DFT results

SiB2O5 [P212121] by DFT (r2SCAN) -> density 3.10 g/cm³, energy above competing phases 81 meV/atom, cohesive energy 6.55 eV/atom
orthorhombic RbVTe3 [C2221] by DFT (PBEsol) -> density 5.625 g/cm³, mean distance to the nearest neighbour 2.764 Å, lattice constant a 7.562 Å, lattice constant b 13.50 Å, lattice constant c 6.005 Å, mean distance from the Rb site to its 12 nearest neighbours 3.812 Å
amorphous germanium-antimony-tellurium (23 at.% Ge, 17 at.% Sb and 60 at.% Te) by a learned potential -> density 5.720 g/cm³, number density 30.224 atoms/nm³, mean coordination 3.042
La3RuI3 [P21/m] by r2SCAN+rVV10 -> density 5.86 g/cm³
glassy Si0.74Ba0.26O1.74 by r2SCAN+rVV10 (remark: a learned potential made the glass) -> density 3.305 g/cm³, Young's modulus 58.397 GPa, mean coordination of the cations 4.950, mean bond length 2.114 Å, formation energy -3.092 eV/atom
β-MgMoO4 [C2/m] by DFT (r2SCAN) -> density 3.81 g/cm³, energy above competing phases -46 meV/atom, cohesive energy 5.61 eV/atom
monoclinic Ti8C4N3 [C2/m] by DFT (r2SCAN) -> density 5.01 g/cm³, energy above competing phases 30 meV/atom, cohesive energy 6.87 eV/atom, states at Fermi level 0.29 per eV per atom
monoclinic ZnAs2 by r2SCAN+rVV10 -> density 5.20 g/cm³, energy above competing phases -72 meV/atom, cohesive energy 2.80 eV/atom; vs experimental value: density 5.08 g/cm³
rhombohedral TlCuO2 [R-3m] by DFT (r2SCAN) -> density 8.15 g/cm³, energy above competing phases 106 meV/atom, cohesive energy 3.57 eV/atom, states at Fermi level 0.26 per eV per atom
rhombohedral Ra3Y4O9 [R32] by DFT (r2SCAN) -> density 6.98 g/cm³, energy above competing phases -19 meV/atom, cohesive energy 6.30 eV/atom
glassy Zr0.55Nb0.25Al0.2O2.02 by r2SCAN+rVV10 (remark: a learned potential made the glass) -> density 4.971 g/cm³, Young's modulus 130.005 GPa, mean coordination of the cations 6.082, mean bond length 2.055 Å, formation energy -3.363 eV/atom
cubic Ca6Sn2O [Fm-3m] by DFT (r2SCAN) -> density 3.45 g/cm³, energy above competing phases 30 meV/atom, cohesive energy 3.66 eV/atom
orthorhombic SrCrCoPdP3 [Pnma] by DFT (r2SCAN) -> density 5.86 g/cm³, energy above competing phases 123 meV/atom, cohesive energy 4.14 eV/atom, states at Fermi level 0.40 per eV per atom
tetragonal NiPd4Zn5 [P4/mmm] by DFT (r2SCAN) (remark: elastically unstable) -> density 10 g/cm³
glassy InSnZnOx (In:Sn:Zn = 79:15:6) by r2SCAN+rVV10 (remark: a learned potential made the glass) -> density 6.895 g/cm³, Young's modulus 114.008 GPa, mean coordination of the cations 5.685, mean bond length 2.147 Å, formation energy -1.772 eV/atom
rhombohedral Nb6Ti7 [R-3m] by DFT (PBEsol) -> density 6.769 g/cm³, mean distance to the nearest neighbour 2.662 Å, lattice constant a 5.183 Å, lattice constant c 28.23 Å, mean distance from the Ti site to its first shell of neighbours 2.811 Å
triclinic CsAlAs2Se5 [P1] by DFT (r2SCAN) -> density 4.11 g/cm³, energy above competing phases 20 meV/atom, cohesive energy 3.20 eV/atom
Ta3AlC2 MAX phase by DFT (r2SCAN) -> density 12.46 g/cm³, energy above competing phases -14 meV/atom, cohesive energy 7.73 eV/atom, states at Fermi level 0.07 per eV per atom; vs experimental value: density 12.2 g/cm³ (theoretical density from lattice parameters)
cubic PbO2 [Pa-3] by DFT (r2SCAN) -> density 8.09 g/cm³, energy above competing phases 363 meV/atom, cohesive energy 3.43 eV/atom; vs experimental value: PbO2 (P42/mnm): cohesive energy 970.7 kJ/mol (298 K); PbO2 (plattnerite, P42/mnm): density 9.42 g/cm³ (natural mineral)
orthorhombic Sc6Ge7Br [Cmcm] by r2SCAN+rVV10 -> density 5.29 g/cm³, energy above competing phases 41 meV/atom, cohesive energy 4.83 eV/atom
melt-quenched amorphous Ta0.52Ni0.48 by DFT (r2SCAN) (remark: a learned potential made the glass) -> density 13.971 g/cm³, mean coordination 12.383, mean bond length 2.750 Å, formation energy -0.097 eV/atom
triclinic YBiAlRhO6 [P-1] by DFT (r2SCAN) -> density 7.76 g/cm³, energy above competing phases 54 meV/atom, cohesive energy 5.57 eV/atom
hexagonal ordered AcTe0.5Se0.5 [P63/mmc] by r2SCAN+rVV10 -> density 7.98 g/cm³, energy above competing phases 14 meV/atom, cohesive energy 5.18 eV/atom, states at Fermi level 0.26 per eV per atom
NiSc7Br12 [R-3] by r2SCAN+rVV10 -> density 4.28 g/cm³, energy above competing phases -6 meV/atom, cohesive energy 4.31 eV/atom